With HSE06 hybrid DFT, we obtain for zinc-blende CdSe a theoretical largest energy gap near the Fermi level of 1.508 eV and a theoretical energy separation between the highest filled and lowest empty states of 1.508 eV. Measurements on CdSe (F-43m) find a band gap of 1.7 eV (zincblende, 300 K).

Calculations on interstitial Ag in AgGaTe2 [I-42d] (in the growth that favours it most) with r²SCAN+rVV10 with HSE06 band edges yield a midgap formation energy of 0.96 eV.

Calculations on trigonal Al3 As3 Mg1 Te1 [P3m1, #156] with r²SCAN+rVV10 yield a theoretical density of 3.82 g/cm^3 and a cohesive energy (E$_{coh}$) of 3.72 eV per atom.

With r²SCAN+D3(BJ), we obtain for a 2D form of monoclinic Hf3 Se6 Sn1 Te2 [Cm, #8] (2 monolayers) a cleavage energy of 0.3 J/m^2.